formula & space group & functional & result \\
\hline
Sr8Rh3RuO16 & I-4 & r2SCAN & elastic tensor component C11 212 GPa; elastic tensor component C12 105 GPa; elastic tensor component C13 94.3 GPa; elastic tensor component C33 223 GPa; elastic tensor component C44 50.0 GPa; elastic tensor component C66 91.3 GPa \\
hexagonal Zr3NiPdAuZn3 & No. 174 & r2SCAN & elastic tensor component C11 214 GPa; elastic tensor component C12 104 GPa; elastic tensor component C13 119 GPa; elastic tensor component C33 159 GPa; elastic tensor component C44 64.4 GPa \\
monoclinic KHC3O2 & No. 14 & r2SCAN & elastic tensor component C46 1.0 GPa \\
monoclinic CsTi2Cl7 & No. 13 & r2SCAN+U+rVV10 & elastic tensor component C11 27.0 GPa; elastic tensor component C12 11.4 GPa; elastic tensor component C13 12.6 GPa; elastic tensor component C22 49.9 GPa; elastic tensor component C23 14.7 GPa; elastic tensor component C33 45.9 GPa \\
monoclinic Ca2NiCoSi4O12 & No. 5 & r2SCAN+U & elastic tensor component C44 73.1 GPa; elastic tensor component C55 51.9 GPa; elastic tensor component C66 69.6 GPa; elastic tensor component C15 21.6 GPa; elastic tensor component C25 13.2 GPa; elastic tensor component C35 23.9 GPa \\
orthorhombic CaFeGaO4 & No. 63 & r2SCAN+U & elastic tensor component C44 12.7 GPa; elastic tensor component C55 30.5 GPa; elastic tensor component C66 28.1 GPa \\
La5RhS4 & I4/mmm & r2SCAN+rVV10 & elastic tensor component C11 123 GPa; elastic tensor component C12 78.7 GPa; elastic tensor component C13 41.8 GPa; elastic tensor component C33 174 GPa; elastic tensor component C44 29.4 GPa; elastic tensor component C66 74.3 GPa \\
trigonal NaInF4 & No. 144 & r2SCAN & elastic tensor component C11 95.8 GPa; elastic tensor component C12 35.4 GPa; elastic tensor component C13 40.7 GPa; elastic tensor component C33 87.7 GPa; elastic tensor component C44 31.7 GPa; elastic tensor component C14 -1.2 GPa \\